Computed values

formula  symmetry  system  theory  result
disodium disilicate  No. 14  at 600 K  r2SCAN  median free path (heat carriers) 7.0 nm; median speed (heat carriers) 3.1 km/s; median lifetime (heat carriers) 2.3 ps
Nb2CSe2  R-3m  +2% biaxial strain in the (0001) plane, other dimensions held  rev-vdW-DF2  energy relative to the unstrained cell 12.05 meV/atom; mean in-plane stress, positive in tension 5.470 GPa
La2PtSn3  Cm  -  r2SCAN  nearest neighbours (Pt–Sn) 2.67 Å; nearest neighbours (La–Pt) 3.21 Å; nearest neighbours (La–Sn) 3.24 Å
AgGe2LaS6  C2/c, No. 15  -  r2SCAN  mean Bader charge (Ag) 0.43 e; mean Bader charge (La) 1.98 e; mean Bader charge (Ge) 1.43 e; mean Bader charge (S) -0.88 e
MnNi<sub>7</sub>Bi<sub>2</sub>As<sub>2</sub>  No. 139  -  r2SCAN  quadrupole coupling size (Bi) 211 MHz; highest NQR line (Bi) 35.2 MHz; field gradient Vzz (As) -6.88 ×10²¹ V/m²; field gradient's asymmetry (As) 0.00; quadrupole coupling size (As) 51.7 MHz; highest NQR line (As) 25.9 MHz
CdZn4Se4Te  R3m  at 0.5 GPa  r2SCAN  change in volume -0.839 %
Hf<sub>4</sub>Ru<sub>3</sub>Cu  No. 47  -  r2SCAN  bulk modulus 188 GPa
N2O  Pnma  interstitial H  the study of a defect in DD-RSH-CAM (with r2SCAN+rVV10's lattice and size correction)  defect's donor level by DD-RSH-CAM, below the conduction-band bottom 7.38 eV; defect's acceptor level by DD-RSH-CAM, above the valence-band top 8.04 eV; defect's deepest level by DD-RSH-CAM, from the nearer band edge 4.28 eV; formation energy of interstitial H⁺ at the valence-band top, from H2 gas, by DD-RSH-CAM -2.92 eV
Ca<sub>3</sub>In<sub>3</sub>Al  No. 12  -  r2SCAN  states at the Fermi level per eV per atom of its element (Ca 3d) 0.41; states at the Fermi level per eV per atom of its element (In 5s) 0.036; states at the Fermi level per eV per atom of its element (In 5p) 0.63; states at the Fermi level per eV per atom of its element (Al 3p) 0.26
NiRh<sub>4</sub>ZnGa<sub>2</sub>  No. 123  -  r2SCAN  colour CIELAB (L*) 80; colour CIELAB (a*) 0.00; colour CIELAB (b*) 3; colour CIELAB (C*) 3
K<sub>3</sub>Mg<sub>2</sub>PaS<sub>6</sub>  No. 12  -  r2SCAN shifted to the HSE06 gap  onset of direct absorption at 1 per μm 3.68 eV; calculated onset above band gap 0.26 eV; onset of direct absorption at 10 per μm 3.86 eV; direct absorption at 589 nm 0.00 per μm; efficiency of an ideal solar cell 0.5 μm thick by direct absorption 0.7 %
Ca<sub>5</sub>Ga<sub>2</sub>Al<sub>3</sub>Sn  No. 187  -  r2SCAN  field gradient Vzz (Ga) -2.81 ×10²¹ V/m²; field gradient's asymmetry (Ga) 0.00; quadrupole coupling size (Ga) 11.6 MHz; highest NQR line (Ga) 5.81 MHz; field gradient Vzz (Al) 0.31 ×10²¹ V/m²; field gradient's asymmetry (Al) 0.89
Tl<sub>2</sub>InPuS<sub>4</sub>  No. 10  -  r2SCAN+rVV10  sizes of spin moments (with spin-orbit coupling, Pu) 4.48 μB
ZnInGaTe<sub>4</sub>  No. 82  at 300 K  r2SCAN+rVV10  cubic forces at classical thermal displacements percent of harmonic 20; four phonon percent of heat carrying phonons scattering 9; tunnelling percent of conductivity 1
Cs<sub>4</sub>Cu<sub>3</sub>F<sub>10</sub>  No. 5  -  r2SCAN and HSE06  elastic constant (C11) 52.5 GPa; elastic constant (C12) 22.4 GPa; elastic constant (C13) 25.5 GPa; elastic constant (C22) 52.8 GPa; elastic constant (C23) 20.9 GPa; elastic constant (C33) 47.1 GPa
Co2VGa  P4/mmm  -  r2SCAN  site moments (Co) 1.12 μB; site moments (V) 0.15 μB